DFT results

* Ca2Ta2O7 (space group Fd-3m), diffusion of interstitial Ca, ion charge: 2, path: the easiest: HSE06 on a learned potential's paths diffusion energy barrier 1.13 eV
* BN (space group P63/mmc), diffusion of interstitial Mo, hexagonal, q = +2, unpaired electrons: 2: r²SCAN migration barrier within the (0 0 1) plane 1.72 eV
* CaF2 (space group Fm-3m), diffusion of interstitial As, fluorite-type, q = +3: r²SCAN (remark: 3 of the search's elastic bands or relaxations gave no result, which could hide a lower path; r2SCAN's barrier changed by -0.37 eV from the smaller supercell to the larger, so it may not be converged in the cell's size; The lowest form's or the saddle's largest moves, in the smaller cell and then in HSE06, add up to over 0.8 Å, so HSE06's value is less sure) energy barrier for three-dimensional migration 2.50 eV
* GaN, diffusion of interstitial Ni, wurtzite, q = 0: HSE06 (remark: this method missed its lab check) migration energy within the (0 0 1) plane 0.88 eV
* ZrO2 (space group P21/c), diffusion of interstitial N, monoclinic, q = +3: HSE06 migration barrier within the (1 0 0) plane 1.51 eV
* InP, Ru migration by the interstitial mechanism, zinc-blende, charge +1, unpaired electrons: 3: RPA+ on HSE06's orbitals (remark: The search reached its limit of time before it had tried every likely hop, so a lower path is likelier than usual) migration barrier in all three dimensions 0.57 eV
* KCl, vacancy-mediated Cl self-diffusion, rock-salt, q = +1: r²SCAN hopping barrier ΔE_m for the shortest site-to-site jump (4.45 Å) 0.69 eV
* YOF, diffusion of interstitial H, rhombohedral, q = +1: r²SCAN (remark: this method missed its lab check) migration energy within the (0 0 1) plane 0.37 eV
* Si, diffusion of interstitial Au, diamond-cubic, q = +1: RPA+ on r2SCAN's orbitals migration barrier in all three dimensions 0.14 eV
* SnO, diffusion of interstitial Na, tetragonal, q = +1: HSE06 (remark: this method missed its lab check) migration energy within the (0 0 1) plane 0.51 eV
* MoS2, Ag migration by the interstitial mechanism, bulk 2H, charge +1: HSE06 (remark: this method missed its lab check) migration energy within the (0 0 1) plane 0.40 eV
* monoclinic LaVO3, diffusion of interstitial La, ion charge: 3, path: the easiest: r2SCAN+U on a learned potential's paths diffusion energy barrier 1.18 eV
* La2O3, diffusion of interstitial Li, hexagonal, q = +1: HSE06 (remark: The lowest form's or the saddle's largest moves, in the smaller cell and then in HSE06, add up to over 0.8 Å, so HSE06's value is less sure; this method missed its lab check) migration energy within the (0 0 1) plane 0.26 eV
* ZnO (space group P63mc), F migration by the vacancy mechanism, wurtzite, on O's site, paired with a vacancy of O, charge +1: HSE06 migration barrier within the (0 0 1) plane 2.54 eV, highest transition-state energy among solute hops 2.54 eV
* ZnS, diffusion of interstitial As, zinc-blende, q = +1: CCSD(T) embedded in RPA+ (remark: this method missed its lab check) migration barrier in all three dimensions 0.81 eV
* Al2O3, diffusion of interstitial C, corundum, q = -2: RPA+ on r2SCAN's orbitals (remark: this method missed its lab check) migration barrier in all three dimensions 2.22 eV
* MgO (space group Fm-3m), diffusion of O-site S via O vacancies, rock-salt, q = +2: r²SCAN energy barrier for three-dimensional migration 2.45 eV, highest transition-state energy among solute hops 1.99 eV
* Y2O3 (space group Ia-3), diffusion of interstitial Ni, bixbyite, q = +2, unpaired electrons: 2: HSE06 energy barrier for three-dimensional migration 1.23 eV
* LiYbO2 (space group I41/amd), Li migration by the interstitial mechanism, charge: 1, path: the easiest: r2SCAN on a learned potential's paths diffusion energy barrier 0.21 eV
* sarcopside-type Ni3(PO4)2, vacancy-mediated Ni self-diffusion, ion charge: 2, path: the easiest: r2SCAN+U on a learned potential's paths diffusion energy barrier 1.50 eV
* Ag (space group Fm-3m), diffusion of Ag-site Ta via Ag vacancies, fcc: r²SCAN (remark: The lowest form has the vacancy as far from the guest as the definition allows, so they may repel, and be kept together only by the definition) energy barrier for three-dimensional migration 1.10 eV, highest transition-state energy among solute hops 1.10 eV, diffusivity activation energy E_A 1.95 eV, vacancy formation energy 0.86 eV, vacancy–solute binding energy (positive values indicate attraction) 0.01 eV
* Ruddlesden–Popper Sr3Ti2O7, diffusion of interstitial Sr, ion charge: 2, path: the easiest: HSE06 on a learned potential's paths diffusion energy barrier 1.19 eV
* SiC (space group F-43m), diffusion of interstitial He, 3C, q = 0: r²SCAN energy barrier for three-dimensional migration 1.57 eV
* YF3, F migration by the vacancy mechanism, orthorhombic, charge +1: RPA+ on HSE06's orbitals (remark: not checked against measurements) migration energy for a single jump over the third-shortest distance (2.58 Å) 0.31 eV
* CdTe, diffusion of Te-site Cl via Te vacancies, zinc-blende, q = +3: RPA+ on r2SCAN's orbitals (remark: The guest and the vacancy have formal charges of one sign, so they may repel, and be kept together only by the definition; The lowest form's or the saddle's largest moves, in the smaller cell and then in HSE06, add up to over 0.8 Å, so HSE06's value is less sure; this method missed its lab check) migration barrier in all three dimensions 1.11 eV
* La3YO6 (space group Ia-3), diffusion of interstitial O, ion charge: -2, path: the easiest: r2SCAN on a learned potential's paths diffusion energy barrier 0.86 eV
* HfO2, diffusion of interstitial Ni, polar orthorhombic, q = 0: CCSD(T) embedded in RPA+ (remark: this method missed its lab check) ΔE_m ([0 0 1] direction) 1.02 eV
* TaN (space group P-6m2), Pt migration by the vacancy mechanism, WC-type, on Ta's site, paired with a vacancy of Ta: r²SCAN migration barrier within the (0 0 1) plane 3.47 eV, highest transition-state energy among solute hops 2.92 eV, migration barrier ΔE_m in all three dimensions (upper limit) 4.24 eV
* Si3N4, H migration by the interstitial mechanism, β-phase, charge -1: r²SCAN (remark: this method missed its lab check) ΔE_m ([0 0 1] direction) 0.72 eV
* Sc2O3 (space group Ia-3), Br migration by the interstitial mechanism, bixbyite, charge +1: HSE06 energy barrier for three-dimensional migration 1.83 eV
* SnO2, diffusion of O-site F via O vacancies, rutile, q = +3: RPA+ on r2SCAN's orbitals (remark: The guest and the vacancy have formal charges of one sign, so they may repel, and be kept together only by the definition; this method missed its lab check) migration barrier in all three dimensions 1.48 eV
* TiO2 (space group P42/mnm), Ar migration by the interstitial mechanism, rutile, charge 0: r²SCAN (remark: In r2SCAN a form with the displaced host atom further from the guest, or the host further rearranged, lies up to 0.3 eV below the lowest compact form) barrier to migration in the [0 0 1] direction 0.91 eV, migration barrier ΔE_m in all three dimensions (upper limit) 1.25 eV